We ran r2SCAN+U on CrTi(BO3)2 (space group R-3, #148) and found that its total spin moment is 0.00 μB/formula unit.

When Hf6Zr2B3Te6 (space group R-3m, #166) is calculated with r2SCAN+rVV10, the total spin moment is 0.00 μB/formula unit.

We ran r2SCAN+rVV10 on Cs4SnSeCl4 (space group P-1, #2) and found that its total spin moment is 0.00 μB/formula unit.

When Cu3AlP2 (space group P3m1, #156) is calculated with r2SCAN+rVV10, the total spin moment is 0.00 μB/formula unit.

When Hf2Zn (space group I4/mmm, #139) is calculated with r²SCAN, the total spin moment is 0.00 μB/formula unit.

When Mn3ZnTe4 (space group P-43m, #215) is calculated with PBEsol (remark: other calculations of this phase find no net moment), the total spin moment is 14.82 μB/formula unit.

When layered perovskite K2SrTa2O7 is calculated with r²SCAN, the total spin moment is 0.00 μB/formula unit.

We ran r2SCAN+rVV10 on KLaTc2O6 (space group Pmma) and found that its total spin moment is 0.00 μB/formula unit.

We ran r2SCAN+U on Na5Co2F12 (space group P-1) (remark: the magnetic order is undecided) and found that its total spin moment is 3.00 μB/formula unit.

When Fe11Ti(PO4)8 (space group P-1, #2) is calculated with r2SCAN+U (remark: the magnetic order is undecided), the total spin moment is 2.00 μB/formula unit.

We ran HSE06 on Ge2Te3 (space group R-3, #148) and found that its total spin moment is 0.00 μB/formula unit.

When BaMg3Ga2Ge2O10ClF (space group P21) is calculated with r²SCAN, the total spin moment is 0.00 μB/formula unit.

When Pb5Ti6SnO18 (space group P4mm, #99) is calculated with r2SCAN+rVV10, the total spin moment is 0.00 μB/formula unit.

We ran HSE06 on lithium orthogermanate (Li4GeO4) (space group Cmcm, #63) and found that its total spin moment is 0.00 μB/formula unit.

When Fe2GaVO6 (space group R3, #146) is calculated with HSE06, the total spin moment is 8.0 μB/formula unit.

When Ta4C3Sb2 (space group P-3m1, #164) is calculated with r2SCAN+rVV10, the total spin moment is 0.00 μB/formula unit.

We ran PBEsol on HfNi5 (space group F-43m) and found that its total spin moment is 0.28 μB/formula unit.

We ran r2SCAN+rVV10 on Hg2ZnTe3 (space group Cc) and found that its total spin moment is 0.00 μB/formula unit.

We ran LDA on SnReS2Se2 (space group P3m1) (remark: another spin order may be lower) and found that its total spin moment is 0.74 μB/formula unit.

When Co3Rh (space group Pm-3m, #221) is calculated with LDA, the total spin moment is 5.46 μB/formula unit.

We ran r²SCAN on LiSc2O3 (space group I4/mmm, #139) and found that its total spin moment is 0.00 μB/formula unit.

When LaMg2RuO6 (space group P21, #4) is calculated with r²SCAN, the total spin moment is 0.00 μB/formula unit.

When BaCa2Mn2O7 (space group Cmcm, #63) is calculated with r²SCAN, the total spin moment is 0.00 μB/formula unit.

When silicon diarsenide (SiAs2) (space group P-3, #147) is calculated with r2SCAN+rVV10, the total spin moment is 0.00 μB/formula unit.

We ran r²SCAN on Pd21Ge8 (space group I41/a) and found that its total spin moment is 0.00 μB/formula unit.

We ran r²SCAN on HoIrSi3 (space group I4mm, #107) (remark: 4f moments left out) and found that its total spin moment is 0.00 μB/formula unit.

We ran HSE06+D3 on LuGeSe3 (space group P21/c) and found that its total spin moment is 0.00 μB/formula unit.

We ran r2SCAN+rVV10 on vacancy-ordered double perovskite potassium hexachlorotitanate and found that its total spin moment is 0.00 μB/formula unit.

When Hf2TiVO8 (space group Pmmn) is calculated with PBEsol (remark: another spin order may be lower), the total spin moment is 1.00 μB/formula unit.

When USn2 (space group Cmmm, #65) is calculated with r²SCAN (remark: other calculations of this phase find no net moment), the total spin moment is 2.57 μB/formula unit.

When magnesium germanium phosphide (MgGeP2) (space group Pna21, #33) is calculated with r²SCAN, the total spin moment is 0.00 μB/formula unit.

When KPbLaF6 (space group Imm2, #44) is calculated with r²SCAN, the total spin moment is 0.00 μB/formula unit.